compound; symmetry; system; functional; remark; result; measured
HfO2; P42/nmc; at 300 K; DFT-r2SCAN; -; "cubic forces at classical thermal displacements percent of harmonic 12; four phonon percent of heat carrying phonons scattering 17; tunnelling percent of conductivity 12"; -
hexagonal Ti2AlC(0001) on hexagonal BN(0001); -; -; r2SCAN+rVV10; this method failed a lab check: work of separation; work of separation 1.15 J/m²; -
CdZnSe2; I-42d, No. 122; free carriers (electrons); r2SCAN + spin-orbit coupling; -; "Seebeck coefficient at 900 K (doping 1e+18 per cm³) -365 μV/K; Seebeck coefficient at 900 K (doping 1e+19 per cm³) -182 μV/K; Seebeck coefficient at 900 K (doping 1e+20 per cm³) -63 μV/K"; -
CsAgSe4; P212121; -; DFT-r2SCAN; -; "rms displacement along one axis (Se, 0 K) 5.1 pm; rms displacement along one axis (Se, 300 K) 15.2 pm; rms displacement along one axis (Ag, 0 K) 5.3 pm; rms displacement along one axis (Ag, 300 K) 17.5 pm; rms displacement along one axis (Cs, 0 K) 5.1 pm; rms displacement along one axis (Cs, 300 K) 16.5 pm"; -
Mo(110) on Pd2Si(10−11) (Fe2P structure); -; -; r2SCAN+rVV10; -; "work of separation 3.67 J/m²; work of adhesion (at most twice the metal's surface energy) 3.67 J/m²; contact angle 85 degrees; spacing 1.93 Å"; -
Rb4Ce3PuS8; R-3m, No. 166; -; r2SCAN+rVV10; -; electron mass (in the ab plane) 14 m_e; -
AgCuInGaTe4; I-4, No. 82; -; r2SCANh; -; net moment 0.0 μB per atom; -
K2AgBi(1 1 0) slab; Cmcm, No. 63; K termination above Bi, from the bulk band edges; r2SCAN+rVV10; -; surface electron affinity 1.6 eV; -
LaPaPt2Ge2; P-3m1, No. 164; -; DFT-r2SCAN; -; volume 22 Å³ per atom; -
C3H18ClLaNO13P3; Cc, No. 9; -; r2SCAN+rVV10; -; "nearest neighbours (H–O) 0.97 Å; nearest neighbours (N–H) 1.04 Å; nearest neighbours (H–C) 1.09 Å; nearest neighbours (P–O) 1.50 Å; nearest neighbours (H–Cl) 1.97 Å; nearest neighbours (La–O) 2.45 Å"; -
Cs2SnSb2; Ibam, No. 72; 121Sb Mössbauer effect; r2SCAN+rVV10; -; "isomer shift against InSb (Sb) -0.26 mm/s; quadrupole coupling (Sb) 15.79 mm/s; field gradient Vzz (Sb) -36.0 ×10²¹ V/m²; field gradient's asymmetry (Sb) 0.58"; -
BaMgAsF; P4/nmm; Si substituting for As, 1 in 8; DFT-r2SCAN; -; "lattice constant a 4.387 Å; lattice constant c 9.708 Å; mean distance from the doped site to its 4 nearest neighbours 2.714 Å; change in volume per atom 0.594 %"; -
BaIr2Sn4; Pnma, No. 62; -; DFT-r2SCAN; -; computed band gap 0.0 eV; -
SrRh2F11(1 1 0) slab; I4/mcm, No. 140; 4 F termination above Rh2F3 (out of Rh2F4) and 4 F, from the bulk band edges; DFT-HSE06; -; surface electron affinity 8.6 eV; -
CuInS2; Cm, No. 8; -; DFT-HSE06; -; computed band gap 0.8 eV; CuInS2 (chalcopyrite, I-42d): band gap = 1.55 eV (direct)
L12 FePt3; Pm-3m; -; HSE12; not the ground state; computed band gap 0.0 eV; -